Computed values

According to r²SCAN+rVV10, Ni3Se2(01-12) on a tetragonal ZrO2(001) substrate, lattice match 4 has a shortest distance across of 1.90 Å and an interface dipole of 0.0411 eV.
According to r²SCAN, triclinic V5Na3Se10 [P1] has a formation energy of -1.06 eV per atom.
At the r²SCAN level, SnB4O7 [Pmn21] shows a Debye mean of the sound speeds of 5.85 km/s, a highest sound speed in any direction of 8.92 km/s, a lowest sound speed in any direction of 4.83 km/s, an acoustic impedance of a polycrystal of 37.3 MRayl and a least lattice thermal conductivity at 300 K by Cahill's model of 1.72 W/(m K).
At the r²SCAN level, Cr5B2P [I4/mcm] shows a formation energy of -0.35 eV per atom.
At the r²SCAN+rVV10 with HSE06 band edges level, MgTe2(110) covered by RuSb2(101) shows a valence offset (film less substrate) of 0.648 eV and a conduction offset (film less substrate) of -0.573 eV.
According to Boltzmann equation in PET-MAD, on a structure that the potential relaxed and DFT didn't, delafossite InCuO2 (temperature: 300, grain: 50) has a mean lattice thermal conductivity in grains of 50 nm at 300 K by the Boltzmann equation in a learned potential of 8.29 W/(m K).
According to SOGGA, Ca2Ag2AlSn3 [Cm] (at 0.5 GPa) has a density of states within about 0.2 eV of the Fermi level of 0.389 states/eV per atom.
According to r²SCAN+rVV10, CsLaSeS [R3m] has an electron mass (in the ab plane) of 0.57 m_e and an electron mass (along c) of 0.62 m_e.